Cu2CsCl3 (Cmcm) was studied in r²SCAN, where its unit cell volume (Z = 4) equals 636.2 Å³.

Within rMS-RPBEl, Ca3ZnO (Pm-3m) is found to have a cell volume V of 118.2 Å³ and a number of atoms in the cell of 5.